NaBa2AgO4 (space group P4/mmm); r²SCAN; rms vibrational amplitude of sodium in the c direction at 298 K 0.136 angstrom; r.m.s. amplitude of thermal vibration of Na transverse to the c-axis at T = 298 K 0.089 angstrom; rms vibrational amplitude of silver in the c direction at 298 K 0.085 angstrom; r.m.s. amplitude of thermal vibration of Ag transverse to the c-axis at T = 298 K 0.064 angstrom; rms vibrational amplitude of barium in the c direction at 298 K 0.086 angstrom; r.m.s. amplitude of thermal vibration of Ba transverse to the c-axis at T = 298 K 0.085 angstrom
tetragonal Sr₂NiRhO₆ (space group I4/m); r2SCAN+U; ratio of bulk modulus to shear modulus 2.86; longitudinal elastic wave velocity (vl) 6.01 km s⁻¹; transverse wave speed cT 2.93 km s⁻¹; average sound speed v_avg 3.30 km s⁻¹; Debye temperature θD 429 K; glass limit of κ_lat 1.3 W m-1 K-1
monoclinic CuInSn (space group P2/m), on the lattice of AgInSn; optB86b-vdW; calculated band gap Eg 0.0 eV
tetragonal Mg₆NiCoO₈ (space group P4/mmm); r²SCAN; TN 413 K; mean-field estimate of the ordering temperature 579 K; asymptotic Curie temperature -515 K; bandwidth of spin-wave excitations 187 meV; spin-wave velocity vsw (maximum) 44 km s⁻¹
hexagonal Y₂PdAs₂ (11-20) surface (space group P6₃mc), 4.2 Å film; HISS (remark: doubtful: this k-mesh is coarse for a metal); surface ionization energy 4.8 eV
tetragonal ordered Cd₀.₄Hg₀.₄Zn₀.₂Se (space group I-4m2), +1% uniaxial strain along [001]; PET-OMAD-S (machine-learned potential); atomic volume 27 Å³/atom
Sr2Pt4CuSn3 (space group P-4m2); r²SCAN; absorption cross section per particle volume (C_abs/V) for a small sphere immersed in water, 400 to 700 nm 27 μm²/μm³; absorption cross section per particle volume (C_abs/V) for a small sphere immersed in water, 700 to 1350 nm 6.2 μm²/μm³
monoclinic Na₃AlGa₂O₆ (space group C2/m); PBEsol; lowest zone-centre optic mode frequency (negative when imaginary) 165.0 cm⁻¹; average electronic part of the relative permittivity 3.397; long-wavelength refractive index n∞ averaged over polarisation directions 1.843